Q: What does r2SCAN give for SnTc2Br6 [P3]?
A: The conventional cell volume is 259.9 Å³ and the number of formula units Z is 1.

Task: estimate the r2SCAN result for RhAuS2 [R-3m, No. 166].
Answer: cell volume (hexagonal axes) 227.9 Å³ and number of formula units Z 3

Q: What does r2SCAN give for Nb6BaK5O18 [Immm, No. 71]?
A: The cell volume V (Z = 2) is 776.4 Å³ and the volume per atom is 12.94 Å³.

Q: What does HISS give for Ir2Ti3Ta3 [R32, No. 155]?
A: The unit-cell volume (hexagonal axes) is 383.8 Å³, the number of atoms in the cell is 24 and the volume per atom is 15.99 Å³.

Q: What does PBE give for ordered Sn0.5Ge0.25Si0.25O2 [P2/m, No. 10]?
A: The cell volume V is 128.0 Å³ and the number of atoms in the cell is 12.

Task: estimate the PET-OMat-S (machine-learned potential) result for Sn3MoS8 [R-3m, No. 166].
Answer: conventional cell volume (hexagonal axes, Z = 3) 876.0 Å³ and volume per atom 24.33 Å³

Task: estimate the r2SCAN result for CrScLa2O6 [C2/c, No. 15].
Answer: cell volume (Z = 8) 997.6 Å³ and volume per atom 12.47 Å³

Q: What does HSE06 give for HfZnO3 [R3c, No. 161]?
A: The volume of the unit cell (hexagonal axes) is 344.8 Å³ and the number of formula units Z is 6.

Task: estimate the PBEsol result for ZnLiAgGeTe4 [I-4, No. 82].
Answer: unit cell volume (16 atoms) 465.5 Å³

Task: estimate the PET-OMat-S (machine-learned potential) result for GaAgS2 [R-3m, No. 166].
Answer: unit cell volume (hexagonal axes, 12 atoms) 218.0 Å³ and volume per atom 18.17 Å³

Task: estimate the PET-OMat-S (machine-learned potential) result for NiCo8Ag2 [C2/m, No. 12].
Answer: cell volume 266.9 Å³ and number of formula units Z 2

Task: estimate the LDA result for BiSbSTe2 [Pm, No. 6].
Answer: cell volume V (10 atoms) 298.5 Å³

Task: estimate the r²SCAN+rVV10 result for Y8Si3Te4S [R-3m, No. 166].
Answer: unit cell volume (hexagonal axes, Z = 3) 1277 Å³

Task: estimate the r2SCAN result for chalcocyanite (CuSO4).
Answer: cell volume V 272.6 Å³, number of formula units Z 4 and volume per atom 11.36 Å³

Task: estimate the WC result for diamond cubic Sn.
Answer: volume of the conventional unit cell 278.3 Å³ and number of atoms in the cell 8

Task: estimate the LDA result for In4Se3 [R-3m, No. 166].
Answer: conventional cell volume (hexagonal axes) 518.8 Å³ and number of atoms in the cell 21